r2SCAN gives Sc4OsCl4 (C2/c) a unit cell volume of 789.8 Å³, a number of atoms in the cell of 36 and a volume per atom of 21.94 Å³.
r2SCAN predicts that Ni8Au (I4/mmm) has a conventional cell volume (18 atoms) of 203.8 Å³.
r2SCAN gives Ca<sub>4</sub>NiCd (F-43m, cubic) a volume of the conventional unit cell (96 atoms) of 2818 Å³ and a volume per atom of 29.35 Å³.
r2SCAN+rVV10 predicts that As<sub>2</sub>Te<sub>3</sub> (Pnn2, orthorhombic) has a volume of the unit cell (20 atoms) of 614.6 Å³ and a volume per atom of 30.73 Å³.
PBE+D3 gives SrCdSi<sub>3</sub> (I4mm, tetragonal) a conventional cell volume of 209.9 Å³ and a number of atoms in the cell of 10.
r2SCAN+rVV10 predicts that Sc<sub>3</sub>SiTe<sub>2</sub> (C2/m, monoclinic) has a unit-cell volume of 567.6 Å³ and a number of formula units Z of 4.
r2SCAN+rVV10 predicts that TaSCl<sub>3</sub> (P2/c, monoclinic) has a conventional cell volume of 483.4 Å³, a number of formula units Z of 4 and a volume per atom of 24.17 Å³.
r2SCAN+rVV10 predicts that NbWMoSe<sub>6</sub> (Cm, monoclinic) has a conventional cell volume of 378.0 Å³ and a number of atoms in the cell of 18.
SevenNet-l3i5 (machine-learned potential) gives NbNO (I4<sub>1</sub>md, tetragonal) a unit cell volume of 163.6 Å³ and a number of formula units Z of 4.
PBEsol gives LiScAlBiO<sub>6</sub> (R3, rhombohedral) a unit cell volume (hexagonal axes, Z = 3) of 328.6 Å³.
PBE predicts that diamond-cubic Ge has a cell volume V of 191.8 Å³, a number of atoms in the cell of 8 and a volume per atom of 23.98 Å³.
r2SCAN predicts that Tl<sub>2</sub>Cd<sub>2</sub>(SO<sub>4</sub>)<sub>3</sub> (P2<sub>1</sub>2<sub>1</sub>2<sub>1</sub>, orthorhombic) has a volume of the unit cell (76 atoms) of 1120 Å³ and a volume per atom of 14.74 Å³.
r2SCAN gives Ti<sub>3</sub>Tc<sub>2</sub>Ga (P4/mmm, tetragonal) a unit-cell volume (Z = 1) of 90.48 Å³.
MACE-MPA-0+D3(BJ) (machine-learned potential) predicts that Y4Se3SCl4 (Fmm2) has a unit cell volume of 1338 Å³ and a number of formula units Z of 4.
r2SCAN predicts that Li<sub>4</sub>MgZn<sub>12</sub>Al<sub>12</sub> (I-43m, cubic) has a volume of the unit cell of 886.8 Å³ and a number of formula units Z of 2.
PBEsol predicts that YRhNi<sub>2</sub> (C2/m, monoclinic) has a unit cell volume of 115.7 Å³ and a number of atoms in the cell of 8.